DFT results

Formula  Symmetry  System  Method  Remark  Result  experiment
C10H8O5  P-1, no. 2  -  r2SCAN+rVV10  -  mh* (∥ a) 7.6 m_0  -
SrCaZnSbAs  Cmc21  at 600 K  r2SCAN+rVV10  -  third- to second-order force ratio F3/F2 in percent at classical thermal displacements 28; 100 × τ_4ph⁻¹/τ_total⁻¹ for heat-carrying modes 11; Wigner coherence term as a percentage of total κL 16  -
Br4I2PuRb2  C2/m, no. 12  -  r2SCAN+rVV10  -  magnitude of ms(Pu) with SOC 3.86 μ_B  -
ordered In0.5Ga0.5Se  Imm2, no. 44  2D form, 2-layer-thick film  HSE06+D3  -  surface electron affinity 4.03 eV  -
Al16Hf6Os7  Fm-3m, no. 225  (110)-oriented surface  r2SCAN  -  surface energy σ 2.01 J m-2  -
In0.25Al0.75As0.3125P0.6875/Ge (substrate: Ge(110))  -  -  HSE06 + SOC  -  valence band offset (In0.25Al0.75As0.3125P0.6875 relative to Ge) -1.291 eV; theoretical energy gap of In0.25Al0.75As0.3125P0.6875 2.070 eV; theoretical energy gap of Ge 0.716 eV  -
Ca10O26P6  P-3, no. 147  -  r2SCAN  -  Ca phonon band center 212 cm^-1; P phonon band center 649 cm^-1; O phonon band center 486 cm^-1  -
Ca2PdF6  Cmce  electrons  HSE06 + SOC  The electrons are so heavy that they may hop rather than move in bands, which the calculation assumes  Seebeck coefficient at 600 K and a carrier concentration of 1e+18 cm⁻³ -838 μV K⁻¹; Seebeck coefficient at 600 K and a carrier concentration of 1e+19 cm⁻³ -640 μV K⁻¹; Seebeck coefficient at 600 K and a carrier concentration of 1e+20 cm⁻³ -441 μV K⁻¹; Seebeck coefficient at 600 K and a carrier concentration of 1e+21 cm⁻³ -238 μV K⁻¹  -
CdHg2SeTe2  Cmc21, no. 36  (100)-oriented surface  r2SCAN+rVV10  -  surface energy σ 0.23 J m-2  -
NbNi6Ga  P-6m2  -  r2SCAN  doubtful  ab-plane electron-phonon resistivity at 300 K 71.68 uOhm cm; phonon contribution to the c-axis resistivity at 300 K 31.71 uOhm cm; dimensionless electron–phonon coupling λel-ph 0.272; electronic MFP λe (T = 300 K) 7.257 nm  -
GaIn2Ru2  P4/mbm, no. 127  -  r2SCAN  -  per-atom electron population of the occupied Ru(4d) states 7.5; EF-referenced center of mass of the occupied Ru 4d partial DOS -2.11 eV; per-atom electron population of the occupied In(5s) states 1.0; EF-referenced center of mass of the occupied In 5s partial DOS -6.20 eV; per-atom electron population of the occupied In(5p) states 1.9; EF-referenced center of mass of the occupied In 5p partial DOS -3.84 eV  -
BaN4Ti2Zn  P4/nmm, no. 129  -  PET-MAD, harmonic, on a structure that the potential relaxed and DFT didn't  -  lowest Γ-point optical phonon frequency from a machine-learned potential (negative if imaginary) 65 cm^-1; highest Γ-point phonon frequency without LO-TO splitting (machine-learning potential) 755 cm^-1; lowest phonon frequency at cell-doubling wavevectors from a machine-learning potential (negative if imaginary) 35 cm^-1; imaginary soft-mode frequency from an ML potential (most negative value, 0 if none) 0 cm^-1; highest phonon wavenumber calculated with a machine-learning force field 798 cm^-1; average phonon frequency from a machine-learning interatomic potential 339 cm^-1  -
MnNi2RhSe8  C2/m, no. 12  -  r2SCAN+rVV10  not the ground state  electronic DOS in a window of about ±0.4 eV centered on the Fermi energy 0.358 states/eV per atom; spin polarisation near the Fermi level 7.93 %; Hill-averaged shear modulus GH 23.96 GPa; VRH Young's modulus 62.64 GPa; maximum site-projected spin moment 3.318 μ_B; ΔE_mix vs. P-3m1 RhNi3Se8 and P-3m1 RhMn3Se8 15.69 meV/atom  -
Al4HfNb  F-43m, no. 216  -  PBEsol+DMFT  -  theoretical band gap 0.00 eV  -
ordered V2Hf0.5Ti0.5O5  Amm2, no. 38  neutral point defect Va_O (next to 1 Hf and 2 V), 48 atoms per supercell  r2SCAN  -  maximum site-projected spin moment 1.607 μ_B  -
BN2OP  Cc, no. 9  -  r2SCAN  -  theoretical minimum direct band gap 6.32 eV  -
MnSe3Y  Pnma, no. 62  -  r2SCAN  -  elastic stiffness C44 33.7 GPa; elastic stiffness C55 32.5 GPa; elastic stiffness C66 31.5 GPa  -
HfMg2O6P  R3, no. 146  -  PBEsol  doubtful: the average over energy may be far from the value at the Fermi level itself, and can even change the other way  electronic DOS in a window of about ±0.2 eV centered on the Fermi energy 0.459 states/eV per atom  -
ZnO  Pbca  (010) surface, 9.6 Å film  vdW-DF2  -  surface electron affinity 5.10 eV  ZnO (wurtzite, P63mc): surface electron affinity 4.57 eV (298 K)
NiRh4  I4/m, no. 87  -  r2SCAN  -  elastic stiffness C11 412 GPa; elastic stiffness C12 169 GPa; elastic stiffness C13 198 GPa; elastic stiffness C33 381 GPa; elastic stiffness C44 168 GPa; elastic stiffness C66 146 GPa  -
AgSrTe3V  P21/m, no. 11  -  r2SCAN+rVV10  -  mean Bader effective charge QB of Ag 0.03 e; mean Bader effective charge QB of Sr 1.47 e; mean Bader effective charge QB of V 1.17 e; mean Bader effective charge QB of Te -0.89 e  -
RuTa3W2  P4/mmm, no. 123  -  r2SCAN  -  absorptive part ε2 of the interband dielectric function averaged from 800 to 2500 nm 43  -
ordered inverse spinel zinc orthotitanate  -  conduction electrons  r2SCAN + SOC  -  (S²σ/τ)_max at T = 300 K 5.1 ×10¹⁰ W/(m K² s); (S²σ/τ)_max at T = 600 K 12 ×10¹⁰ W/(m K² s); (S²σ/τ)_max at T = 900 K 15 ×10¹⁰ W/(m K² s)  -
Ba3CuNaTe4  R3m, no. 160  -  r2SCAN  -  formation energy per atom -1.56 eV/atom  -